{"compound": "Mg2CdSn3O6", "space_group": "Cm", "method": "DFT (PBEsol)", "conventional cell volume [Å³]": 418.1, "number of atoms in the cell": 24}
{"compound": "KBeSb", "space_group": "P63/mmc", "method": "PET-MAD-S 1.6 (machine-learned potential)", "cell volume V (6 atoms) [Å³]": 166.7}
{"compound": "trigonal SrMnSeO6", "space_group": "P312, No. 149", "method": "r2SCAN+U", "unit cell volume [Å³]": 113.0, "number of formula units Z": 1}
{"compound": "rhombohedral Cs2K7", "space_group": "R-3m, No. 166", "method": "DFT (r2SCAN)", "volume of the conventional unit cell (hexagonal axes) [Å³]": 4927, "number of atoms in the cell": 54}
{"compound": "CrCdO2", "space_group": "R-3m", "method": "DFT (r2SCAN)", "conventional cell volume (hexagonal axes) [Å³]": 153.2, "number of formula units Z": 3}
{"compound": "triclinic AgSb2Br12", "space_group": "P-1, No. 2", "method": "rVV10", "cell volume [Å³]": 460.7, "number of atoms in the cell": 15}
{"compound": "monoclinic Sr2HfZrSb4", "space_group": "P2/m, No. 10", "method": "PET-OMat-S (machine-learned potential)", "unit cell volume [Å³]": 243.0, "number of atoms in the cell": 8}
{"compound": "tetragonal CdAl2Se4", "space_group": "P-42m, No. 111", "method": "DFT (r2SCAN)", "unit cell volume (Z = 1) [Å³]": 181.6}
{"compound": "KRhGeSeS3", "space_group": "R-3", "method": "DFT (r2SCAN)", "unit-cell volume (hexagonal axes) [Å³]": 1109, "number of formula units Z": 6}
{"compound": "Ir7Al", "space_group": "Fm-3m", "method": "DFT (PBEsol)", "volume of the conventional unit cell (Z = 4) [Å³]": 447.0, "volume per atom [Å³]": 13.97}
{"compound": "trigonal NbSiC2", "space_group": "P3m1, No. 156", "method": "DFT (PBE)", "unit cell volume (Z = 2) [Å³]": 98.61}
{"compound": "Heusler LiNi2Sn", "method": "PET-OMAD-S (machine-learned potential)", "unit-cell volume (16 atoms) [Å³]": 207.1}
{"compound": "monoclinic Cd2Sn2P3Sb", "space_group": "C2, No. 5", "method": "PET-OMAD-S (machine-learned potential)", "cell volume V [Å³]": 432.5, "number of formula units Z": 2, "volume per atom [Å³]": 27.03}
{"compound": "rhombohedral NaMn3I8", "space_group": "R-3m, No. 166", "method": "r2SCAN+rVV10", "unit cell volume (hexagonal axes, 36 atoms) [Å³]": 1215}
{"compound": "orthorhombic Co2P", "method": "SevenNet-0 (machine-learned potential)", "volume of the unit cell [Å³]": 127.8, "number of atoms in the cell": 12}
{"compound": "cubic LuYOsZn", "space_group": "F-43m, No. 216", "method": "DFT (r2SCAN)", "unit cell volume [Å³]": 319.6, "number of atoms in the cell": 16, "volume per atom [Å³]": 19.97}
{"compound": "triclinic Ag2Tl2S3Te", "space_group": "P1, No. 1", "method": "PET-MAD-S 1.6 (machine-learned potential)", "cell volume V [Å³]": 220.7, "number of atoms in the cell": 8, "volume per atom [Å³]": 27.59}
{"compound": "Ta2MoS4Se2", "space_group": "P-6m2", "method": "r2SCAN+rVV10", "cell volume V (Z = 1) [Å³]": 184.5}
{"compound": "monoclinic Sn2Ge3CSi4", "space_group": "Cm, No. 8", "method": "DFT (r2SCAN)", "volume of the conventional unit cell [Å³]": 423.3, "number of formula units Z": 2}
{"compound": "rock-salt HfB", "method": "PET-OMat-S (machine-learned potential)", "cell volume [Å³]": 112.5, "number of formula units Z": 4}
{"compound": "HfNbGe2", "space_group": "R-3m", "method": "DFT (r2SCAN)", "conventional cell volume (hexagonal axes, 12 atoms) [Å³]": 226.3}
{"compound": "cubic PdIn2", "space_group": "Fm-3m, No. 225", "method": "DFT (r2SCAN)", "unit cell volume [Å³]": 261.4, "number of formula units Z": 4}
{"compound": "Zn7S4Se3", "space_group": "R3m", "method": "DFT (PBE)", "cell volume V (hexagonal axes, Z = 3) [Å³]": 913.7}
{"compound": "monoclinic ZrRu2O5", "space_group": "C2/c, No. 15", "method": "DFT (r2SCAN)", "cell volume V (32 atoms) [Å³]": 365.1}
{"compound": "rhombohedral Sc4PdPt2Ga", "space_group": "R-3m, No. 166", "method": "DFT (PBEsol)", "unit cell volume (hexagonal axes) [Å³]": 421.9, "number of formula units Z": 3, "volume per atom [Å³]": 17.58}
{"compound": "fcc Au", "method": "r2SCAN+SOC", "volume of the unit cell [Å³]": 69.77, "number of atoms in the cell": 4}
{"compound": "trigonal TlGeSbCl6", "space_group": "P312, No. 149", "method": "revTPSS", "unit cell volume (9 atoms) [Å³]": 286.5}
{"compound": "Cu15Zn4Ge", "space_group": "P4/mmm", "method": "DFT (r2SCAN)", "volume of the unit cell (Z = 1) [Å³]": 239.8, "volume per atom [Å³]": 11.99}
{"compound": "hexagonal Sc3PtCu2Al3", "space_group": "P-62m, No. 189", "method": "AM05", "unit-cell volume (Z = 1) [Å³]": 150.6, "volume per atom [Å³]": 16.73}
{"compound": "rhombohedral Y2Pd2Zn15", "space_group": "R-3m, No. 166", "method": "DFT (r2SCAN)", "unit cell volume (hexagonal axes, 57 atoms) [Å³]": 884.1}
{"compound": "NiTe", "space_group": "I4/m", "method": "DFT (PBEsol)", "conventional cell volume [Å³]": 309.8, "number of atoms in the cell": 16, "volume per atom [Å³]": 19.36}
{"compound": "AgBS2", "space_group": "R3m", "method": "DFT (PBE)", "unit cell volume (hexagonal axes, Z = 3) [Å³]": 200.7}